First-principles data

- TaAu4 (space group I4/m, tetragonal): WC unit-cell volume 170.3 Å³, number of atoms in the cell 10, volume per atom 17.04 Å³
- CsIn2Sb2 (space group I4/mmm, tetragonal): r²SCAN+rVV10 unit cell volume (10 atoms) 368.6 Å³
- BiCuSe2 (space group Pnma, orthorhombic): r²SCAN+D4 unit cell volume 394.7 Å³, number of formula units Z 4
- Mn2Co3Al (space group Cmmm, orthorhombic): GGA-PBEsol cell volume 133.4 Å³, number of atoms in the cell 12
- ordered GaP0.2As0.8 (space group R3m, rhombohedral): GFN1-xTB (tight binding) volume of the unit cell (hexagonal axes, 30 atoms) 710.6 Å³
- Rb2LiBiF6 (space group Fm-3m): HSE cell volume V (40 atoms) 670.8 Å³
- SrCuIn2 (space group Cmcm): r²SCAN cell volume V (16 atoms) 394.2 Å³, volume per atom 24.64 Å³
- SrLa3InSe3 (space group Pm-3m, cubic): r²SCAN+rVV10 conventional cell volume 244.7 Å³, number of atoms in the cell 8
- CdMg3S4 (space group P3m1): GGA-PBEsol conventional cell volume (8 atoms) 184.8 Å³
- Rb2SiF6 (space group Fm-3m): r²SCAN unit cell volume (Z = 4) 592.9 Å³
- WMoSi4 (space group P4/mmm, tetragonal): GGA-PBEsol volume of the conventional unit cell 79.99 Å³, number of formula units Z 1, volume per atom 13.33 Å³
- LaGeI (space group P-3m1): r²SCAN+rVV10 unit cell volume (Z = 2) 194.4 Å³, volume per atom 32.40 Å³
- CsICl6 (space group R-3m, rhombohedral): GGA-PBEsol unit cell volume (hexagonal axes, Z = 3) 760.5 Å³
- Zr2VCr2N5 (space group R3m, rhombohedral): GGA-PBEsol cell volume V (hexagonal axes) 292.8 Å³, number of atoms in the cell 30
- monoclinic Cu2GeS3: r²SCAN+D4 unit-cell volume (Z = 4) 433.0 Å³, volume per atom 18.04 Å³
- BaMgIr (space group P4/nmm, tetragonal): r²SCAN unit cell volume (6 atoms) 152.0 Å³
- Y2PtGa2 (space group C2/m, monoclinic): r²SCAN cell volume V 427.1 Å³, number of formula units Z 4
- Rb2CaZnF6 (space group P4/mmm, tetragonal): PET-MAD-S 1.6+D3(BJ) (machine-learned potential) cell volume 156.0 Å³, number of formula units Z 1, volume per atom 15.60 Å³
- Ag2SbAsSe2 (space group Pmn2_1, orthorhombic): GGA-PBEsol cell volume V (12 atoms) 320.2 Å³
- ordered CdS0.125Se0.5Te0.375 (space group P3m1, trigonal): PET-OMAD-S (machine-learned potential) volume of the conventional unit cell (16 atoms) 478.4 Å³
- BiAsS3 (space group Pnma): r²SCAN+D4 unit cell volume 479.0 Å³, number of atoms in the cell 20
- ordered Ba0.5Ca0.5Au2 (space group P6/mmm, hexagonal): r²SCAN volume of the unit cell 152.5 Å³, number of atoms in the cell 6, volume per atom 25.42 Å³
- Ni6ZnSn (space group Fm-3m): r²SCAN cell volume (Z = 4) 379.5 Å³
- SnTaNbS6 (space group Cm, monoclinic): SevenNet-0 (machine-learned potential) volume of the unit cell 445.6 Å³, number of formula units Z 2
- CaSn(CO3)2 (space group P-1, triclinic): r²SCAN+rVV10 unit cell volume (20 atoms) 256.2 Å³, volume per atom 12.81 Å³
- Pd3Te4 (space group C2/m, monoclinic): HISS unit-cell volume (14 atoms) 322.9 Å³
- Rh2AuAg (space group P2/m): revPBE cell volume 65.17 Å³, number of atoms in the cell 4, volume per atom 16.29 Å³
- Sr3Zn2Sn3 (space group Cmcm, orthorhombic): r²SCAN unit cell volume (Z = 4) 909.1 Å³
- CaMgSn2O6 (space group R3): r²SCAN cell volume (hexagonal axes, Z = 3) 367.3 Å³
- ZrTi7Co5 (space group Imm2, orthorhombic): r²SCAN unit cell volume (Z = 2) 379.1 Å³
- Nb5W3 (space group P4/mmm, tetragonal): PET-OMAD-S (machine-learned potential) unit cell volume 134.4 Å³, number of atoms in the cell 8
- AgHg2AlTe4 (space group I-42m): PET-MAD-S 1.6+D3(BJ) (machine-learned potential) unit-cell volume (Z = 2) 519.5 Å³, volume per atom 32.47 Å³